At the r²SCAN level, La6AuIn (I4/mmm) shows a shear modulus μ of 16.4 GPa, an elastic modulus of 43.0 GPa, a Poisson ratio of 0.32, a mass per unit volume of 7.36 g/cm3, a bulk modulus of 38.8 GPa and a universal anisotropic index of 0.34.
At the r²SCAN level, orthorhombic LaMnSi$_{2}$ (Cmcm) shows a shear modulus μ of 62 GPa and an elastic modulus of 150 GPa.
At the r²SCAN level, tetragonal YW$_{2}$Si$_{2}$C (P4/mmm) shows a shear modulus μ of 101 GPa, an elastic modulus of 260 GPa, a Poisson ratio of 0.28, a mass per unit volume of 9.31 g/cm3, a bulk modulus of 197 GPa and a universal anisotropic index of 0.75.
At the r²SCAN level, Sc2RuCu (P4/mmm) shows a shear modulus μ of 51.1 GPa, an elastic modulus of 134 GPa, a Poisson ratio of 0.31, a mass per unit volume of 6.32 g/cm3, a bulk modulus of 114 GPa and a universal anisotropic index of 0.17.
At the r²SCAN level, rhombohedral InNbF$_{6}$ (R$\bar{3}$m) shows a shear modulus μ of 6.2 GPa, an elastic modulus of 16.8 GPa, a Poisson ratio of 0.36, a mass per unit volume of 3.97 g/cm3, a bulk modulus of 18.8 GPa and a universal anisotropic index of 1.7.
According to r²SCAN+U, BaTm2NiO5 (Immm) has a shear modulus μ of 82.4 GPa, an elastic modulus of 210 GPa, a Poisson ratio of 0.27, a mass per unit volume of 8.58 g/cm3, a bulk modulus of 153 GPa and a universal anisotropic index of 0.64.
At the r²SCAN+rVV10 level, antiperovskite Nd$_{3}$SnN (Pm$\bar{3}$m) shows a shear modulus μ of 55.7 GPa, an elastic modulus of 138 GPa, a Poisson ratio of 0.24, a mass per unit volume of 7.59 g/cm3, a bulk modulus of 87.6 GPa and a universal anisotropic index of 0.12.
According to r²SCAN, cubic Ca$_{6}$NbO$_{8}$ (Fm$\bar{3}$m) has a shear modulus μ of 71.7 GPa, an elastic modulus of 177 GPa, a Poisson ratio of 0.23, a mass per unit volume of 3.58 g/cm3, a bulk modulus of 110 GPa and a universal anisotropic index of 0.01.
According to r²SCAN+U+rVV10, Cs3Fe2Cl9 (P63/mmc) has a shear modulus μ of 9.4 GPa, an elastic modulus of 23.8 GPa, a Poisson ratio of 0.26, a mass per unit volume of 3.47 g/cm3, a bulk modulus of 16.8 GPa and a universal anisotropic index of 0.19.
According to r²SCAN, tetragonal BaPd$_{3}$P (P4/nmm) has a shear modulus μ of 31.8 GPa, an elastic modulus of 86.2 GPa, a Poisson ratio of 0.36, a mass per unit volume of 8.22 g/cm3, a bulk modulus of 97.4 GPa and a universal anisotropic index of 0.87.
At the r²SCAN+U level, Na-ordered gamma-NaCo₂O₄ shows a shear modulus μ of 50.9 GPa, an elastic modulus of 130 GPa, a Poisson ratio of 0.28, a mass per unit volume of 4.52 g/cm3, a bulk modulus of 87.5 GPa and a universal anisotropic index of 5.0.
At the r²SCAN level, tetragonal Mg$_{2}$CoAuN (P4/mmm) shows a shear modulus μ of 67.1 GPa, an elastic modulus of 169 GPa, a Poisson ratio of 0.26, a mass per unit volume of 7.75 g/cm3, a bulk modulus of 113 GPa and a universal anisotropic index of 0.32.
According to r²SCAN, orthorhombic Ba$_{3}$HfF$_{10}$ (Cmcm) has a shear modulus μ of 27.0 GPa, an elastic modulus of 71.2 GPa, a Poisson ratio of 0.32, a mass per unit volume of 5.84 g/cm3, a bulk modulus of 65.1 GPa and a universal anisotropic index of 0.04.
According to r²SCAN, ZrNi2Ge2 (I4/mmm) has a shear modulus μ of 62.5 GPa, an elastic modulus of 166 GPa, a Poisson ratio of 0.33, a mass per unit volume of 8.02 g/cm3, a bulk modulus of 162 GPa and a universal anisotropic index of 0.14.
According to r²SCAN, tetragonal LaRhPtGe$_{2}$ (P4/nmm) has a shear modulus μ of 57.8 GPa, an elastic modulus of 152 GPa, a Poisson ratio of 0.32, a mass per unit volume of 10.2 g/cm3, a bulk modulus of 140 GPa and a universal anisotropic index of 0.22.
At the r²SCAN level, orthorhombic FeRu$_{5}$ (Amm2) shows a shear modulus μ of 166 GPa, an elastic modulus of 420 GPa, a Poisson ratio of 0.26, a mass per unit volume of 11.7 g/cm3, a bulk modulus of 293 GPa and a universal anisotropic index of 0.08.
According to r²SCAN, triclinic BaGa (P$\bar{1}$) has a shear modulus μ of 14.2 GPa, an elastic modulus of 35.8 GPa, a Poisson ratio of 0.27, a mass per unit volume of 5.14 g/cm3, a bulk modulus of 25.3 GPa and a universal anisotropic index of 1.4.
According to r²SCAN, tetragonal RhPdCu$_{6}$ (P4/mmm) has a shear modulus μ of 46.3 GPa, an elastic modulus of 128 GPa, a Poisson ratio of 0.38, a mass per unit volume of 9.99 g/cm3, a bulk modulus of 177 GPa and a universal anisotropic index of 3.3.
According to r²SCAN+rVV10, orthorhombic Pt$_{2}$SnBi (Pmmn) has a shear modulus μ of 38 GPa and an elastic modulus of 103 GPa.
According to r²SCAN, tetragonal CaMg$_{2}$SbN (P4/mmm) has a shear modulus μ of 61.7 GPa, an elastic modulus of 146 GPa, a Poisson ratio of 0.18, a mass per unit volume of 4.02 g/cm3, a bulk modulus of 75.3 GPa and a universal anisotropic index of 0.44.
According to r²SCAN, tetragonal La$_{2}$Mg (I4/mmm) has a shear modulus μ of 19.6 GPa, an elastic modulus of 48.2 GPa, a Poisson ratio of 0.23, a mass per unit volume of 4.93 g/cm3, a bulk modulus of 29.6 GPa and a universal anisotropic index of 2.1.
According to r²SCAN, trigonal TiMnAs$_{2}$ (P$\bar{3}$m1) has a shear modulus μ of 63 GPa and an elastic modulus of 152 GPa.
According to r²SCAN, tetragonal ordered Ta$_{0.5}$Nb$_{2.5}$W$_{2}$ (P4/mmm) has a shear modulus μ of 59.9 GPa, an elastic modulus of 165 GPa, a Poisson ratio of 0.38, a mass per unit volume of 13.5 g/cm3, a bulk modulus of 228 GPa and a universal anisotropic index of 0.42.
According to r²SCAN, pyrochlore Nd$_{2}$Ir$_{2}$O$_{7}$ has a shear modulus μ of 74 GPa and an elastic modulus of 199 GPa.
According to r²SCAN, cubic TiFePtAl (F$\bar{4}$3m) has a shear modulus μ of 83.8 GPa, an elastic modulus of 217 GPa, a Poisson ratio of 0.30, a mass per unit volume of 9.73 g/cm3, a bulk modulus of 179 GPa and a universal anisotropic index of 0.50.
According to r²SCAN+rVV10, triclinic Nd(NH$_{2}$SO$_{3}$)$_{3}$·2H$_{2}$O (P$\bar{1}$) has a shear modulus μ of 16.6 GPa, an elastic modulus of 42.0 GPa, a Poisson ratio of 0.26, a mass per unit volume of 2.78 g/cm3, a bulk modulus of 26.8 GPa and a universal anisotropic index of 1.2.
According to r²SCAN, tetragonal NiAuAl$_{4}$ (P4/mmm) has a shear modulus μ of 53.0 GPa, an elastic modulus of 138 GPa, a Poisson ratio of 0.31, a mass per unit volume of 6.09 g/cm3, a bulk modulus of 118 GPa and a universal anisotropic index of 0.23.
According to r²SCAN, orthorhombic ScGaGe (Cmmm) has a shear modulus μ of 43.3 GPa, an elastic modulus of 111 GPa, a Poisson ratio of 0.28, a mass per unit volume of 5.81 g/cm3, a bulk modulus of 83.7 GPa and a universal anisotropic index of 0.55.
At the r²SCAN level, YbMo6S8 (R-3) shows a shear modulus μ of 32.0 GPa, an elastic modulus of 84.2 GPa, a Poisson ratio of 0.32, a mass per unit volume of 6.06 g/cm3, a bulk modulus of 72.4 GPa and a universal anisotropic index of 1.8.
According to r²SCAN, rhombohedral Ti$_{4}$C$_{3}$ (R$\bar{3}$m) has a shear modulus μ of 73.7 GPa, an elastic modulus of 195 GPa, a Poisson ratio of 0.32, a mass per unit volume of 4.68 g/cm3, a bulk modulus of 184 GPa and a universal anisotropic index of 9.7.
At the r²SCAN level, tetragonal HfZrIr$_{2}$Sb$_{2}$ (P$\bar{4}$m2) shows a shear modulus μ of 78 GPa and an elastic modulus of 201 GPa.
According to r²SCAN+rVV10, tetragonal BaAc$_{3}$SbTe$_{3}$ (P4/mmm) has a shear modulus μ of 25 GPa and an elastic modulus of 65 GPa.